Computed values

Task: estimate the r²SCAN result for a (100)-oriented surface of Cr1 Si3 V12 (Pmmm) (half a layer of V termination above V4CrSi).
Answer: workfunction 4.18 eV

Task: estimate the r²SCAN result for Co2 Pd5 Pt1 (I4/mmm).
Answer: volumetric mass density 12.27 g/cc, nearest-neighbor distance averaged over all atoms 2.701 Å, length of lattice vector a 5.402 Å, lattice constant c 7.840 Å, Pt–neighbour distance averaged over the 12 closest atoms 2.725 Å and Pd–neighbour distance averaged over the 12 closest atoms 2.725 Å